P6₄22 TaSi₂(101̄0)/F4̄3m ZnS(110) interface / r²SCAN+rVV10 (remark: this method failed a lab check: work of separation) / work of separation 1.53 J/m²
P-6c2 BaTiSi3O9(0001) on I4/mmm Bi2O2Te(112) / r²SCAN+rVV10 / work of separation 1.06 J/m² / shortest distance across 2.09 Å / interface dipole 1.45 eV
Fm3̄m Ca(100)/Pm3̄m ScPt₃(100) interface / r²SCAN+rVV10 / work of separation 3.25 J/m² / shortest distance across 2.86 Å / contact potential -2.42 eV
Fm3̄m ZrO₂(110)/Fd3̄m Ca₂Nb₂O₇(110) interface / r²SCAN+rVV10 / work of separation 1.66 J/m² / shortest distance across 1.87 Å / interface dipole -0.138 eV
P4₂/mnm GeO₂(100)/P4̄2₁m BaSe₃(100) interface / r²SCAN+rVV10 / work of separation 0.69 J/m² / shortest distance across 2.60 Å / interface dipole 1.20 eV
Pnma SrNbO₃(010)/Fm3̄m Pt(100) interface / r²SCAN+rVV10 / work of separation 3.74 J/m² / shortest distance across 2.63 Å / contact potential -4.00 eV
Rh(001) on a Sn-terminated SrSnO₃(010) (orthorhombic perovskite type) substrate / r²SCAN+rVV10 (remark: this method failed a lab check: a work of adhesion's change between two substrates) / work of separation 2.31 J/m² / work of adhesion (at most twice the metal's surface energy) 2.31 J/m² / contact angle 104 degrees
Fm3̄m YSb(100)/P2₁ HfZrO₄(001) [ferroelectric hafnia (100)] interface / r²SCAN+rVV10 (remark: this method failed a lab check: work of separation) / work of separation 1.09 J/m²
P21/m NbSe3(001) on Pm-3m CsHgF3(100) / r²SCAN+rVV10 (remark: this method failed a lab check: work of separation) / work of separation 0.92 J/m²
Fd3̄m LuIr₂(111)/R3̄c Al₂O₃(011̄2) interface / r²SCAN+rVV10 (remark: this method failed a lab check: work of separation) / work of separation 2.09 J/m²
Be(0001) on a RuSi(110) (caesium chloride type) substrate / r²SCAN+rVV10 (remark: this method failed its lab check) / work of separation 3.08 J/m² / work of adhesion (at most twice the metal's surface energy) 3.08 J/m² / contact angle 57 degrees
I4/mcm CoSn₂(110)/R3m InSe(0001) interface / r²SCAN+rVV10 (remark: this method failed a lab check: work of separation) / work of separation 0.27 J/m²